Simulation summary

CuSn (P6/mmm) was studied in DFT (PBE), where its unit-cell volume equals 119.3 Å³ and its number of atoms in the cell equals 6.
AlGaPAs (Pmc21, no. 26) was studied in PBE+D3, where its volume of the conventional unit cell (8 atoms) equals 176.1 Å³.
Cr2SnF8 (P-1) was studied in r2SCAN meta-GGA, where its unit cell volume equals 310.4 Å³ and its number of atoms in the cell equals 22.
Within r2SCAN meta-GGA, Si2O3Se (Ima2, no. 46) is found to have a volume of the unit cell (Z = 4) of 455.5 Å³.
D88 Zr5Si3 was studied in r2SCAN meta-GGA, where its conventional cell volume (16 atoms) equals 308.5 Å³ and its volume per atom equals 19.28 Å³.
Within r2SCAN meta-GGA, LuTa3O9 (P21, no. 4) is found to have a volume of the unit cell (26 atoms) of 315.6 Å³.
Within r2SCAN meta-GGA, InSbF6 (C2/m, no. 12) is found to have a cell volume V (Z = 2) of 287.2 Å³.
Cs3Ag3Sb2 (R-3m, no. 166) was studied in r2SCAN meta-GGA, where its unit cell volume (hexagonal axes) equals 906.1 Å³ and its number of formula units Z equals 3.
Sc2Al (P63/mmc, no. 194) was studied in r2SCAN+rVV10, where its conventional cell volume equals 126.8 Å³ and its number of atoms in the cell equals 6.
SnNb8O21 (P2/c, no. 13) was studied in r2SCAN meta-GGA, where its unit cell volume equals 741.6 Å³ and its number of atoms in the cell equals 60.
MgO (F-43m) was studied in SCAN, where its unit cell volume equals 94.01 Å³ and its number of formula units Z equals 4.
RbN (P21/m) was studied in r2SCAN meta-GGA, where its cell volume V (Z = 16) equals 1231 Å³.